Simulation summary

DFT (r2SCAN) predicts that KBiHf2O6 (space group I-42m) has a unit-cell volume (Z = 2) of 270.0 Å³ and a volume per atom of 13.50 Å³.
DFT-PBE gives Li3Ca (space group Pm-3m) a cell volume (Z = 1) of 108.2 Å³.
r²SCAN+U predicts that MnWCl5 (space group P-6) has a unit cell volume (Z = 2) of 424.2 Å³.
DFT-PBE gives CdI2-type magnesium iodide a unit cell volume (Z = 1) of 120.2 Å³ and a volume per atom of 40.08 Å³.
r²SCAN+rVV10 gives LiGdMg2(BF4)8 (space group P-1) a unit-cell volume (44 atoms) of 489.3 Å³.
DFT-PBEsol predicts that Ti3InC2 (space group P63/mmc) has a unit cell volume (Z = 2) of 157.0 Å³.
DFT-PBEsol gives rock-salt YSb (space group Fm-3m) a cell volume V of 229.0 Å³, a number of atoms in the cell of 8 and a volume per atom of 28.63 Å³.
DFT (r2SCAN) gives Ti2Ni5Pt (space group C2/m) a cell volume V (32 atoms) of 386.6 Å³.